Simulation summary

| formula | symmetry | case | functional | remark | result |
|---|---|---|---|---|---|
| ZrCoH2 | Cmcm | - | r²SCAN | - | average volume per atom 9.7 Å³/atom |
| CuCr5S8 | F-43m | - | r²SCAN | - | density 3.91 g cm⁻³ |
| B3Al2P2Sb3 | R3m | - | r²SCAN | - | frequency of the lowest Γ-point optical mode (negative values denote imaginary frequencies) 63.68 cm⁻¹ |
| Ti7B3 | P6_3/mcm, no. 193 | - | r²SCAN | - | magnetic moment per atom 0.00 μB per atom |
| iron pyrite (FeS2) | - | - | revTPSS | - | magnetic moment per atom 0.00 μB per atom |
| BaIn | Cmmm | - | r²SCAN | - | unscreened Drude plasma frequency ħω_p 3.61 eV; lowest of the three principal unscreened plasma energies 2.16 eV; first (lowest) plasmon energy 9.57 eV; quasi-static Q_LSPR (−ε1/ε2) at 633 nm 0.26; total solar absorptance of an opaque surface 43 %; luminous transmittance of a 10 nm thick film 33 % |
| Ir on Cd2SeTe(001) | - | - | r²SCAN | - | specific interface energy γi 1.42 J/m^2 |
| Sc6CSb2 | Fm-3m, no. 225 | - | r²SCAN | - | D(EF) 0.52 per eV per atom |
| amorphous Si58Al42 oxynitride with 49% N | - | - | r²SCAN | a learned potential made the glass | total dielectric constant (electronic + ionic) 8.011 |
| GaCuPd3 | Cmmm, no. 65 | - | r²SCAN | - | bulk modulus B 173 GPa |
| Sm4N2S3 | C2/m, no. 12 | - | r²SCAN+SOC | - | relaxation-time-normalized electrical conductivity of the undoped crystal along its most conductive axis at 900 K 0.00079 ×10¹⁸ per Ω m s; undoped conductivity-to-relaxation-time ratio in the second most conductive principal direction at 900 K 0.00059 ×10¹⁸ per Ω m s; undoped σ/τ along the least conducting axis at 900 K 0.00021 ×10¹⁸ per Ω m s |
| amorphous Fe72B20Ta8 | - | - | r²SCAN | a learned potential made the glass | density 8.566 g cm⁻³; ⟨CN⟩ 12.21; average bond distance 2.504 Å; E_form 0.018 eV per atom |
| monolayer MoSSe (Se side down) on Pd(100) | - | - | r²SCAN+rVV10 with HSE06 band edges | this method failed a lab check: a barrier's change between two contacts, against spectra | Schottky barrier height for electrons 1.14 eV; Schottky barrier height for holes 0.812 eV |
| TiYSbO6 | P312, no. 149 | evaluated at temperature T = 300 K | r²SCAN | - | lattice thermal conductivity along the a axis within a single 100 nm grain 5.8 W m⁻¹ K⁻¹; single-grain lattice thermal conductivity κl (b axis, 100 nm grain) 5.8 W m⁻¹ K⁻¹; lattice thermal conductivity along the c axis within a single 100 nm grain 4.9 W m⁻¹ K⁻¹ |
| SnTi5 | Cmmm, no. 65 | - | r²SCAN | - | worst-axis ρ0λ 50.4 ×10⁻¹⁶ Ω m² |
| AlCr4S8 | F-43m | at 300 K | r²SCAN | - | median mean free path of heat-carrying phonons 48 nm; median group velocity of heat-carrying phonons 2.9 km s⁻¹; median lifetime of heat-carrying phonons 13 ps |
| AgPAsN | C2, no. 5 | ordering with C2 symmetry, 50% of pairs unlike | r²SCAN | doubtful | formation energy 0.14 eV per atom |
| Sn9Si7 | P3m1, no. 156 | -1.5% (0001) biaxial strain | r²SCAN | - | density of states N(E) averaged over approximately EF ± 0.4 eV 0.161 states/eV per atom; E_strain 5.042 meV atom⁻¹; direction-averaged in-plane stress σip (positive for tension) -1.930 GPa |
| rocksalt YN | Fm-3m, no. 225 | - | r²SCAN | - | electron–LO-phonon coupling constant αe 0.660; electron polaron stabilization energy 45 meV; effective mass of the electron polaron 0.26 m₀; Fröhlich α (holes) 0.940; stabilisation energy of the hole polaron 65 meV; m* (hole polaron) 0.63 m₀ |
| GaInSe2 | P3m1, no. 156 | 2D sheet, 1-layer | rev-vdW-DF2 | - | theoretical electronic band gap 1.48 eV |
| PtBa2Sb2 | C2/m, no. 12 | - | r²SCAN+rVV10 | - | average interband contribution to Im(ε) in the 800–2500 nm range 11 |
| BiTeOF7 | P-1, no. 2 | - | r²SCAN+rVV10 | - | energy of the self-trapped electron level below the conduction band edge 3.30 eV; stabilization energy due to electron self-trapping 1.53 eV; small electron polaron binding energy on a metal or metalloid site 1.53 eV |
| SrPdH3 | Pm-3m | - | r²SCAN | - | real relative permittivity (n² − k²) at 633 nm -3.2; imaginary part of the dielectric function at 633 nm 0.59 |
| GaIn5Mg4 | P4/mmm, no. 123 | - | r²SCAN | - | bulk modulus B 48 GPa |
| Al5GaFe4 | Pmmm, no. 47 | - | r²SCAN | - | d ln μ/d ln V of the magnetic moment μ 2.57; inverse volume compressibility 109 GPa |
| LaRbSiS4 | Pnma, no. 62 | neutral vacant Si site (Va_Si), under silicon-rich conditions | r²SCAN+rVV10 | - | E_form 4.58 eV |
| ZrRuPtIn | I-4m2 | - | r²SCAN | - | σ_abs/V for a small spherical nanoparticle in water at λ = 400–700 nm 11 μm²/μm³; σ_abs/V for a small spherical nanoparticle in water at λ = 700–1350 nm 4.3 μm²/μm³ |
| PuCsSF2 | Cmcm, no. 63 | - | r²SCAN | - | Cs-site Vzz 6.59 ×10²¹ V/m²; Cs quadrupolar asymmetry parameter ηQ 0.47; magnitude of the Cs quadrupole coupling constant 0.547 MHz; Cs NQR frequency ν_NQR (highest line) 0.114 MHz; S-site Vzz -1.82 ×10²¹ V/m² |
| CoGa2Se4 | I-4 | at 300 K | r²SCAN | - | a-axis lattice thermal conductivity 8.9 W m⁻¹ K⁻¹; lattice thermal conductivity κl in the b direction 8.9 W m⁻¹ K⁻¹; lattice thermal conductivity along the c axis 12 W m⁻¹ K⁻¹ |
| Im-3m Nb(110) on Cmc21 Al4CO4(010) | - | - | r²SCAN+rVV10 | this method failed a lab check: work of separation | work of separation 1.89 J/m^2 |
| Pm-3m TmTl (100)/4H SiC (11-20) | - | - | r²SCAN+rVV10 with HSE06 band edges | this method failed a lab check: a barrier's change between two metals on one substrate; 4f levels left out | Schottky barrier height for electrons 1.91 eV; Schottky barrier height for holes 1.23 eV |
| Al3Ga3Y2 | Pmmm, no. 47 | - | r²SCAN | - | per-atom electron population of the occupied Al(3p) states 1.9; centre of gravity of the occupied Al 3p states with respect to the Fermi energy -3.37 eV |